First-principles data

r2SCAN+U predicts that CuO$_{10}$P$_{2}$V$_{2}$ in P2$_{1}$/c has a density of states effective mass for electrons of 8.9 m_0, an effective conduction band density of states (300 K) of 6.6e+20 cm^-3, a ΔE to next CB (same spin) of 0.00 eV, a m$_{h}$ of 12 m_0, a density of states effective mass of holes of 13 m_0 and a N$_{V}$ (300 K) of 1.1e+21 cm^-3.
r2SCAN+rVV10 gives Rb$_{2}$S$_{2}$SeTi in Cmcm a density of states effective mass for electrons of 3.1 m_0, an effective conduction band density of states (300 K) of 1.4e+20 cm^-3, a CB1–CB2 separation of 0.66 eV, a m$_{h}$ of 0.80 m_0, a density of states effective mass of holes of 1.5 m_0 and a N$_{V}$ (300 K) of 4.5e+19 cm^-3.
r2SCAN+U gives LaFe2PaO8 in I-4m2 a density of states effective mass for electrons of 9.2 m_0, an effective conduction band density of states (300 K) of 7e+20 cm^-3, a ΔE to next CB (same spin) of 0.07 eV, a m$_{h}$ of 1.5 m_0, a density of states effective mass of holes of 2.1 m_0 and a N$_{V}$ (300 K) of 7.8e+19 cm^-3.
r2SCAN+rVV10 predicts that C$_{18}$H$_{17}$BrN$_{2}$O$_{2}$ in P2$_{1}$ has a density of states effective mass for electrons of 5.0 m_0, an effective conduction band density of states (300 K) of 2.8e+20 cm^-3, a CB1–CB2 separation of 0.00 eV, a m$_{h}$ of 9.7 m_0, a density of states effective mass of holes of 6.2 m_0 and a N$_{V}$ (300 K) of 3.9e+20 cm^-3.
r2SCAN meta-GGA gives ZnAl2B28 in P1 a density of states effective mass for electrons of 1.6 m_0, an effective conduction band density of states (300 K) of 5.1e+19 cm^-3, a CB1–CB2 separation of 0.45 eV, a m$_{h}$ of 1.1 m_0, a density of states effective mass of holes of 2.2 m_0 and a N$_{V}$ (300 K) of 8.2e+19 cm^-3.
r2SCAN+U+rVV10 predicts that Cl$_{6}$GeMnSn in P$\bar{3}$1c has a density of states effective mass for electrons of 4.6 m_0, an effective conduction band density of states (300 K) of 2.5e+20 cm^-3, a ΔE to next CB (same spin) of 0.00 eV, a m$_{h}$ of 0.75 m_0, a density of states effective mass of holes of 0.72 m_0 and a N$_{V}$ (300 K) of 1.5e+19 cm^-3.
r2SCAN+rVV10 gives α-hafnium molybdate a density of states effective mass for electrons of 2.2 m_0, an effective conduction band density of states (300 K) of 8.4e+19 cm^-3, a CB1–CB2 separation of 0.00 eV, a m$_{h}$ of 7.0 m_0, a density of states effective mass of holes of 13 m_0 and a N$_{V}$ (300 K) of 1.1e+21 cm^-3.
r2SCAN meta-GGA gives AmB$_{4}$O$_{12}$Sc$_{3}$ in C2 a density of states effective mass for electrons of 21 m_0, an effective conduction band density of states (300 K) of 2.4e+21 cm^-3, a ΔE to next CB (same spin) of 2.86 eV, an energy distance to the bottom of the conduction band of opposite spin of 2.56 eV, a density of states effective mass of holes of 19 m_0 and a N$_{V}$ (300 K) of 2.1e+21 cm^-3.
r2SCAN+U gives Cr$_{3}$FO$_{12}$Sr$_{5}$ in P2$_{1}$ a density of states effective mass for electrons of 4.2 m_0, an effective conduction band density of states (300 K) of 2.2e+20 cm^-3, a ΔE to next CB (same spin) of 0.00 eV, an energy distance to the bottom of the conduction band of opposite spin of 0.88 eV, a m$_{h}$ of 37 m_0 and a density of states effective mass of holes of 15 m_0.
r2SCAN+rVV10 predicts that Cl$_{2}$F$_{6}$KOs in Pmmn has a density of states effective mass for electrons of 20 m_0, an effective conduction band density of states (300 K) of 2.2e+21 cm^-3, a ΔE to next CB (same spin) of 0.00 eV, a m$_{h}$ of 26 m_0, a density of states effective mass of holes of 18 m_0 and a N$_{V}$ (300 K) of 2e+21 cm^-3.
r2SCAN meta-GGA predicts that AgGaOS in P2$_{1}$/c has a density of states effective mass for electrons of 0.33 m_0, an effective conduction band density of states (300 K) of 4.7e+18 cm^-3, a CB1–CB2 separation of 0.48 eV, a m$_{h}$ of 1.5 m_0, a density of states effective mass of holes of 6.0 m_0 and a N$_{V}$ (300 K) of 3.7e+20 cm^-3.
r2SCAN+U+rVV10 predicts that CrF5 in Pbcm has a density of states effective mass for electrons of 26 m_0, an effective conduction band density of states (300 K) of 3.4e+21 cm^-3, a ΔE to next CB (same spin) of 0.00 eV, a m$_{h}$ of 14 m_0, a density of states effective mass of holes of 21 m_0 and a N$_{V}$ (300 K) of 2.4e+21 cm^-3.
r2SCAN+rVV10 gives NaRb$_{3}$Se$_{8}$U$_{3}$ in C2/m a density of states effective mass for electrons of 5.6 m_0, an effective conduction band density of states (300 K) of 3.3e+20 cm^-3, a ΔE to next CB (same spin) of 0.00 eV, an energy distance to the bottom of the conduction band of opposite spin of 1.08 eV, a m$_{h}$ of 11 m_0 and a density of states effective mass of holes of 5.7 m_0.
r2SCAN+U predicts that Cu$_{3}$Fe$_{4}$O$_{12}$Tb in Im$\bar{3}$ has a density of states effective mass for electrons of 28 m_0, an effective conduction band density of states (300 K) of 3.7e+21 cm^-3, a ΔE to next CB (same spin) of 0.00 eV, a m$_{h}$ of 2.3 m_0, a density of states effective mass of holes of 4.7 m_0 and a N$_{V}$ (300 K) of 2.6e+20 cm^-3.
r2SCAN+rVV10 gives C$_{32}$H$_{36}$Cl$_{2}$N$_{4}$O$_{4}$Ru in P$\bar{1}$ a density of states effective mass for electrons of 7.8 m_0, an effective conduction band density of states (300 K) of 5.4e+20 cm^-3, a CB1–CB2 separation of 0.41 eV, a density of states effective mass of holes of 14 m_0, a N$_{V}$ (300 K) of 1.3e+21 cm^-3 and an energy separation between the two highest valence bands of 0.31 eV.
r2SCAN meta-GGA predicts that monoclinic rubidium dihydrogen phosphate in P2$_{1}$/c has a density of states effective mass for electrons of 0.50 m_0, an effective conduction band density of states (300 K) of 9e+18 cm^-3, a CB1–CB2 separation of 1.82 eV, a m$_{h}$ of 11 m_0, a density of states effective mass of holes of 8.7 m_0 and a N$_{V}$ (300 K) of 6.4e+20 cm^-3.
r2SCAN+rVV10 predicts that CeP$_{2}$S$_{7}$Tl in P2$_{1}$/c has a density of states effective mass for electrons of 17 m_0, an effective conduction band density of states (300 K) of 1.7e+21 cm^-3, a ΔE to next CB (same spin) of 0.00 eV, an energy distance to the bottom of the conduction band of opposite spin of 0.46 eV, a density of states effective mass of holes of 19 m_0 and a N$_{V}$ (300 K) of 2e+21 cm^-3.
r2SCAN meta-GGA predicts that Lu$_{4}$MnS$_{7}$ in Cm has a density of states effective mass for electrons of 0.71 m_0, an effective conduction band density of states (300 K) of 1.5e+19 cm^-3, a ΔE to next CB (same spin) of 0.56 eV, a m$_{h}$ of 2.8 m_0, a density of states effective mass of holes of 5.8 m_0 and a N$_{V}$ (300 K) of 3.5e+20 cm^-3.
r2SCAN+U+rVV10 predicts that Br$_{8}$CrGe$_{2}$Tl in P$\bar{3}$ has a density of states effective mass for electrons of 3.1 m_0, an effective conduction band density of states (300 K) of 1.3e+20 cm^-3, a ΔE to next CB (same spin) of 0.11 eV, an energy distance to the bottom of the conduction band of opposite spin of 1.10 eV, a m$_{h}$ of 2.7 m_0 and a density of states effective mass of holes of 5.0 m_0.
r2SCAN+U gives RaCuFeCmO5 in P4mm a density of states effective mass for electrons of 2.4 m_0, an effective conduction band density of states (300 K) of 9.1e+19 cm^-3, a ΔE to next CB (same spin) of 1.89 eV, a m$_{h}$ of 3.0 m_0, a density of states effective mass of holes of 3.5 m_0 and a N$_{V}$ (300 K) of 1.7e+20 cm^-3.
r2SCAN+U predicts that FeWO4 in Cmmm has a density of states effective mass for electrons of 3.7 m_0, an effective conduction band density of states (300 K) of 1.8e+20 cm^-3, a ΔE to next CB (same spin) of 0.02 eV, a m$_{h}$ of 1.0 m_0, a density of states effective mass of holes of 3.3 m_0 and a N$_{V}$ (300 K) of 1.5e+20 cm^-3.
r2SCAN+rVV10 gives RbTlGeI4 in I4mm a density of states effective mass for electrons of 0.73 m_0, an effective conduction band density of states (300 K) of 1.5e+19 cm^-3, a CB1–CB2 separation of 0.00 eV, a m$_{h}$ of 0.11 m_0, a density of states effective mass of holes of 0.42 m_0 and a N$_{V}$ (300 K) of 6.8e+18 cm^-3.
r2SCAN meta-GGA predicts that AgP$_4$N$_7$ in Pmn2$_1$, orthorhombic has a density of states effective mass for electrons of 1.3 m_0, an effective conduction band density of states (300 K) of 3.7e+19 cm^-3, a CB1–CB2 separation of 0.16 eV, a m$_{h}$ of 4.2 m_0, a density of states effective mass of holes of 8.0 m_0 and a N$_{V}$ (300 K) of 5.7e+20 cm^-3.
r2SCAN+rVV10 predicts that BeNa$_{2}$Te$_{2}$ in Ibam has a density of states effective mass for electrons of 1.1 m_0, an effective conduction band density of states (300 K) of 2.9e+19 cm^-3, a CB1–CB2 separation of 0.73 eV, a m$_{h}$ of 1.3 m_0, a density of states effective mass of holes of 2.9 m_0 and a N$_{V}$ (300 K) of 1.2e+20 cm^-3.
r2SCAN+rVV10 gives ClCsN in P2$_{1}$/c a density of states effective mass for electrons of 18 m_0, an effective conduction band density of states (300 K) of 2e+21 cm^-3, a CB1–CB2 separation of 0.00 eV, a m$_{h}$ of 2.4 m_0, a density of states effective mass of holes of 12 m_0 and a N$_{V}$ (300 K) of 1.1e+21 cm^-3.
r2SCAN+rVV10 predicts that potassium thioantimonate in I$\bar{4}$3m has a density of states effective mass for electrons of 0.84 m_0, an effective conduction band density of states (300 K) of 1.9e+19 cm^-3, a CB1–CB2 separation of 1.84 eV, a m$_{h}$ of 2.0 m_0, a density of states effective mass of holes of 3.9 m_0 and a N$_{V}$ (300 K) of 1.9e+20 cm^-3.
r2SCAN+rVV10 gives Br$_{4}$Cs$_{2}$I$_{2}$Pa in C2/m a density of states effective mass for electrons of 7.1 m_0, an effective conduction band density of states (300 K) of 4.7e+20 cm^-3, a ΔE to next CB (same spin) of 0.00 eV, an energy distance to the bottom of the conduction band of opposite spin of 0.49 eV, a density of states effective mass of holes of 19 m_0 and a N$_{V}$ (300 K) of 2e+21 cm^-3.
r2SCAN+U+rVV10 predicts that Cl$_{12}$FeRb$_{4}$Sb in P4/mmm has a density of states effective mass for electrons of 1.1 m_0, an effective conduction band density of states (300 K) of 3e+19 cm^-3, a ΔE to next CB (same spin) of 0.38 eV, a m$_{h}$ of 2.3 m_0, a density of states effective mass of holes of 3.4 m_0 and a N$_{V}$ (300 K) of 1.5e+20 cm^-3.
r2SCAN meta-GGA predicts that F$_{4}$Li$_{2}$Zn in C2/m has a density of states effective mass for electrons of 0.67 m_0, an effective conduction band density of states (300 K) of 1.4e+19 cm^-3, a CB1–CB2 separation of 4.45 eV, a m$_{h}$ of 4.2 m_0, a density of states effective mass of holes of 13 m_0 and a N$_{V}$ (300 K) of 1.2e+21 cm^-3.
r2SCAN+U predicts that La$_{4}$MgMo$_{2}$O$_{12}$ in P$\bar{1}$ has a density of states effective mass for electrons of 3.8 m_0, an effective conduction band density of states (300 K) of 1.9e+20 cm^-3, a ΔE to next CB (same spin) of 0.09 eV, a m$_{h}$ of 29 m_0, a density of states effective mass of holes of 16 m_0 and a N$_{V}$ (300 K) of 1.6e+21 cm^-3.
r2SCAN+rVV10 predicts that CsPuGeS4 in P-1 has a density of states effective mass for electrons of 9.1 m_0, an effective conduction band density of states (300 K) of 6.9e+20 cm^-3, a ΔE to next CB (same spin) of 0.08 eV, an energy distance to the bottom of the conduction band of opposite spin of 1.11 eV, a m$_{h}$ of 37 m_0 and a density of states effective mass of holes of 10 m_0.
r2SCAN+rVV10 predicts that CsK3Ag2As2 in Pm has a density of states effective mass for electrons of 0.37 m_0, an effective conduction band density of states (300 K) of 5.6e+18 cm^-3, a CB1–CB2 separation of 0.42 eV, a m$_{h}$ of 5.1 m_0, a density of states effective mass of holes of 11 m_0 and a N$_{V}$ (300 K) of 9.8e+20 cm^-3.